Calculated properties

r²SCAN+SOC run on monoclinic IrPt5 (#12) finished: density of states within about 0.2 eV of the Fermi energy = 1.411 states/eV per atom
r2SCAN meta-GGA run on tetragonal TiMnRuSn (#119) finished: net magnetic moment μ = 0.00 μB per atom
r2SCAN meta-GGA run on orthorhombic NpSi (#63) finished: plasma energy ħω_p = 2.08 eV, root-mean-square Fermi velocity = 2.30 ×10⁵ m/s, product of resistivity and mean free path = 27.8 ×10⁻¹⁶ Ω m², ħω_p,min = 1.79 eV, max. plasma freq. = 2.21 eV, ρλ along the most favorable axis = 24.5 ×10⁻¹⁶ Ω m²
r²SCAN+U run on NiPd3O6 (Cmmm) finished: DOS effective mass md* of the conduction band = 0.67 mₑ, conduction-band effective DOS at 300 K = 1.4e+19 cm⁻³, energy offset of the next same-spin conduction band = 0.34 eV, hole effective mass mh* = 1.4 mₑ, hole density-of-states effective mass = 6.3 mₑ, valence band effective density of states Nv at 300 K = 3.9e+20 cm⁻³
r²SCAN+rVV10 with HSE06 band edges run on chalcopyrite AgGaTe2(101)/tetragonal SnO2(110) finished: VBO (AgGaTe2 relative to SnO2) = 3.18 eV, CBO (AgGaTe2 relative to SnO2) = 1.38 eV
r²SCAN+U shifted to the HSE06 gap run on triclinic Na2Ni5O10 (#2) finished: n(589 nm) at 29° from the b axis = 2.36, RI at 589 nm (vibration direction 20° from a) = 4.17, principal refractive index at 589 nm (axis inclined 58° to c) = 3.71
r2SCAN meta-GGA run on tetragonal Fe2NiPt4Cu (#99) finished: average Bader volume of Fe = 9.9 Å^3, average Bader volume of Ni = 9.9 Å^3, average Bader volume of Pt = 17.2 Å^3, average Bader volume of Cu = 10.3 Å^3
GGA-PBEsol run on Cd3P2O8 (P-1) finished: calculated band gap Eg = 2.36 eV
r²SCAN+D4 run on rhombohedral NbH (#166) finished: ΔEf = -0.18 eV atom⁻¹
r2SCAN meta-GGA run on cubic Zr3NiAl2N (#227), spin-orbit: if heavy finished: line resistivity at 8 nm linewidth and 300 K (square cross-section, r2SCAN with any spin-orbit coupling correction) = 136.6 μΩ-cm
r2SCAN meta-GGA run on hexagonal ZrFe5 (#191) finished: real part of the relative permittivity at 633 nm = -3.5, imaginary dielectric function ε2(633 nm) = 24
r²SCAN+rVV10 run on monoclinic TaRh2Te6 (#12) finished: interband ε2 at 0.5 eV = 56, interband ε2 at 0.75 eV = 37, interband ε2 at 1 eV = 26, interband ε2 at 1.25 eV = 22, interband ε2 at 1.5 eV = 19, interband ε2 at 2 eV = 17
r2SCAN meta-GGA run on tetragonal Ca6PdAg (#139) finished: energy above the convex hull = 65 meV atom⁻¹, cohesion energy = 2.67 eV atom⁻¹, theoretical density = 2.90 g/cm3
r2SCAN meta-GGA run on tetragonal Sc3TaIr4 (#139) finished: width of the hyperbolic frequency range = 0.00 eV, avg. Im ε_inter for λ from 800 to 2500 nm = 27
HSE06 hybrid DFT run on orthorhombic Cu2CdSiS2Se2 (#42), (110) slab, 8.3 Å thick film finished: surface energy γ = 0.65 J m-2
GGA-PBEsol run on cubic NaBaSrO6I (#216) (remark: doubtful: the cell and its end members may not have kept one structure) finished: ΔE_mix vs. Fm-3m NaBa2O6I and Fm-3m NaSr2O6I = 5.523 meV atom⁻¹
r²SCAN+rVV10 run on monoclinic Ba4PtO (#15) finished: energy above the convex hull = 115 meV atom⁻¹, cohesion energy = 4.16 eV atom⁻¹, theoretical density = 5.15 g/cm3, spin-orbit-corrected formation energy per atom = -1.161 eV atom⁻¹
r2SCAN meta-GGA run on rhombohedral Sc4IrZnGa2 (#166) finished: color coordinate L* = 75, CIE 1976 a* coordinate = -1, b* = 2, CIELAB chroma = 2
r2SCAN meta-GGA run on orthorhombic Ba2Pd3Ge5 (#72) finished: resistivity × MFP, worst axis = 31.6 ×10⁻¹⁶ Ω m²
r2SCAN meta-GGA run on CuP2 (P21/c) finished: Vzz at the Cu nucleus = 4.23 ×10²¹ V/m², EFG asymmetry (Cu) = 0.48, magnitude of e²qQ/h at the Cu site = 22.5 MHz, highest-frequency Cu NQR line = 11.7 MHz
r2SCAN meta-GGA run on tetragonal YSc4Rh5 (#123) finished: volume = 17.2 Å3/atom
r²SCAN shifted to the HSE06 gap run on monoclinic K2Cu3RhF12 (#5) finished: long-wavelength refractive index = 2.03, high-frequency dielectric constant ε∞ = 4.12, Δn (long-wavelength limit) = 0.635, double refraction for 589 nm light = 0.278, lowest photon energy with direct absorption coefficient α_dir ≥ 1 μm⁻¹ = 1.63 eV, calculated absorption onset relative to the band gap = 0.01 eV
r2SCAN meta-GGA run on RbLiSiH6 (P312) finished: electron occupation of the 4p subshell per rubidium atom = 6.0, normalized first moment of the occupied Rb 4p projected density of states about the VBM = -10.39 eV, electron occupation of the 3p subshell per silicon atom = 2.7, normalized first moment of the occupied Si 3p projected density of states about the VBM = -3.71 eV, electron occupation of the 1s subshell per hydrogen atom = 1.3, normalized first moment of the occupied H 1s projected density of states about the VBM = -2.41 eV
r2SCAN meta-GGA run on MgAgAs-type ErNiSb finished: average Bader volume of Er = 15.8 Å^3, average Bader volume of Ni = 16.4 Å^3, average Bader volume of Sb = 29.4 Å^3